Calculated properties

TiPdNiGa [F-43m] by r2SCAN => unit cell volume (16 atoms) 220.5 Å³
Sn2Si4CGe5 [P1] by r2SCAN => cell volume 255.8 Å³, number of atoms in the cell 12
Mg6SnO8 [Fm-3m] by r2SCAN => unit cell volume (Z = 4) 622.2 Å³, volume per atom 10.37 Å³
VHf2AlO8 [I-4] by PET-OMat-S (machine-learned potential) => volume of the conventional unit cell 251.0 Å³, number of atoms in the cell 24
Zr3Ta3Si2Ge [P-62m] by PBEsol => volume of the conventional unit cell (Z = 1) 159.7 Å³
SnPbMg2Li4 [R-3m] by MACE-MPA-0 (machine-learned potential) => volume of the unit cell (hexagonal axes, 24 atoms) 461.2 Å³
Sn2AgCsO3 [C2] by MACE-MPA-0 (machine-learned potential) => cell volume V (28 atoms) 710.5 Å³
VMoI6 [P-31m] by rVV10 => cell volume 279.6 Å³, number of formula units Z 1, volume per atom 34.95 Å³
ZrHfY4O10 [Amm2] by r2SCAN => volume of the conventional unit cell 497.2 Å³, number of atoms in the cell 32
CaRuCoSi2 [I-4m2] by r2SCAN => volume of the conventional unit cell (Z = 2) 159.1 Å³, volume per atom 15.91 Å³
lithium hexafluorozirconate (Li2ZrF6) [Fddd] by r2SCAN => volume of the unit cell (72 atoms) 905.8 Å³, volume per atom 12.58 Å³
vanadium nitride (VN) [P63mc] by PBE => cell volume V (4 atoms) 42.95 Å³
MgIn2Te2Se2 [C2] by r2SCAN+rVV10 => cell volume (Z = 2) 444.9 Å³, volume per atom 31.78 Å³
In3BP3Sb [Amm2] by PET-MAD-S 1.6 (machine-learned potential) => volume of the unit cell (Z = 2) 377.5 Å³
Pb2STe [Pmc21] by PBEsol => unit cell volume 290.2 Å³, number of formula units Z 2, volume per atom 36.28 Å³
Ti5WC6 [P-6m2] by HSE06 => conventional cell volume 126.2 Å³, number of formula units Z 1, volume per atom 10.51 Å³
Sb2SeSI2 [Pmc21] by PBE+D3(BJ) => unit cell volume 358.0 Å³, number of formula units Z 2, volume per atom 29.84 Å³
silver chromium disulfide (AgCrS2) [R3m] by r2SCAN => unit-cell volume (hexagonal axes, 12 atoms) 219.4 Å³, volume per atom 18.29 Å³
Zn8S6TeSe [Pm] by Stillinger-Weber (force field) => cell volume 341.9 Å³, number of formula units Z 1
C9H6FNO3Te [P-1] by r2SCAN+D3(BJ)-ATM => unit cell volume 459.7 Å³, number of formula units Z 2
Ni4In [Imma] by r2SCAN => volume of the unit cell 246.8 Å³, number of atoms in the cell 20
Ag3Cu2Sc [Imm2] by PET-MAD-S 1.6 (machine-learned potential) => unit cell volume (Z = 2) 194.7 Å³
TiSrCl6 [P1] by r2SCAN => volume of the unit cell 220.0 Å³, number of formula units Z 1
HgLiCsSe2 [I-4m2] by PET-OMAD-S (machine-learned potential) => unit cell volume (10 atoms) 273.4 Å³
Mg3ZnS3Se [Pm] by PET-MAD-S 1.6+D3(BJ) (machine-learned potential) => cell volume V 179.3 Å³, number of formula units Z 1
Ti7Cu [I4/mmm] by r2SCAN => unit cell volume (16 atoms) 263.6 Å³
NaPuH2F6 [P21/c] by r2SCAN => unit-cell volume 256.2 Å³, number of formula units Z 2
Ba3Mg6Pt3AgAu2 [Fmm2] by r2SCAN => volume of the unit cell (Z = 4) 1447 Å³
Mo2Nb2CN3 [P3m1] by PBEsol => cell volume V 82.15 Å³, number of formula units Z 1
TcFe2Co [Fm-3m] by r2SCAN => cell volume 198.2 Å³, number of atoms in the cell 16
indium monotelluride (InTe) [R3m] by PBE+D3 => cell volume (hexagonal axes) 431.2 Å³, number of atoms in the cell 12, volume per atom 35.94 Å³
MoNb2HfB4 [C2/m] by r2SCAN => unit cell volume 196.4 Å³, number of atoms in the cell 16